Simulation summary

monoclinic TlYP2S6 (space group P21, No. 4) | r²SCAN | E_hull: 0.0 meV atom⁻¹ | cohesive energy: 4.01 eV/atom | density: 3.78 g/cm3 | DFT+SOC formation energy: -0.922 eV/atom
triclinic RbGePo3 (space group P-1, No. 2) | r2SCAN+rVV10 | E_hull: 48 meV atom⁻¹ | cohesive energy: 2.79 eV/atom | density: 6.70 g/cm3 | DFT+SOC formation energy: -0.300 eV/atom
perovskite NdRhO3 | r²SCAN (remark: 4f levels left out) | E_hull: 0.0 meV atom⁻¹ | density: 8.05 g/cm3
hexagonal perovskite Ba8CoNb6O24 | r2SCAN+U | E_hull: 0.0 meV atom⁻¹ | density: 6.32 g/cm3
hexagonal caesium sulfide (space group P63/mmc, No. 194) | r2SCAN+rVV10 | E_hull: 34 meV atom⁻¹ | cohesive energy: 2.79 eV/atom | density: 4.47 g/cm3; vs measured: Cs2S (Pnma): cohesive energy = 2.74 eV per atom (heats of formation), density = 4.19 g/cm³ (direct density measurement)
AcMn2SnO6 (space group P1) | r2SCAN+U | E_hull: 93 meV atom⁻¹ | density: 7.08 g/cm3 | DFT+SOC formation energy: -2.404 eV/atom
monoclinic Fe2Ti2O7 (space group C2/m, No. 12) | r2SCAN+U | E_hull: 91 meV atom⁻¹ | density: 3.92 g/cm3
monoclinic Sr4BiSe2I (space group P2/m, No. 10) | r2SCAN+rVV10 | E_hull: 50 meV atom⁻¹ | cohesive energy: 4.03 eV/atom | density: 5.07 g/cm3 | DFT+SOC formation energy: -1.876 eV/atom
monoclinic Na3CeY2Se6 (space group C2/m, No. 12) | r2SCAN+rVV10 | E_hull: 4 meV atom⁻¹ | cohesive energy: 4.70 eV/atom | density: 4.60 g/cm3
Ca3Hf3MoN8 (space group R-3m) | r²SCAN | E_hull: 85 meV atom⁻¹ | cohesive energy: 6.09 eV/atom | density: 7.20 g/cm3 | DFT+SOC formation energy: -1.467 eV/atom
trigonal Na2V3O7 (space group P-3, No. 147) | r2SCAN+U | E_hull: 13 meV atom⁻¹ | density: 3.18 g/cm3
monoclinic AlPSe4 (space group C2/c, No. 15) | r2SCAN+rVV10 | E_hull: 18 meV atom⁻¹ | cohesive energy: 3.47 eV/atom | density: 3.70 g/cm3
Li5V7O12 (space group P1) | r2SCAN+U | E_hull: 5 meV atom⁻¹ | density: 4.52 g/cm3
monoclinic CsVF4 (space group P2/c, No. 13) | r2SCAN+U | E_hull: 0.0 meV atom⁻¹ | density: 4.35 g/cm3
hexagonal K3Na2AuP2 (space group P63/mmc, No. 194) | r2SCAN+rVV10 | E_hull: 18 meV atom⁻¹ | cohesive energy: 2.49 eV/atom | density: 3.10 g/cm3 | DFT+SOC formation energy: -0.493 eV/atom
monoclinic Na3Sb(BO3)(PO4) (space group P21/m, No. 11) | r²SCAN | E_hull: 51 meV atom⁻¹ | cohesive energy: 4.90 eV/atom | density: 3.34 g/cm3 | DFT+SOC formation energy: -2.185 eV/atom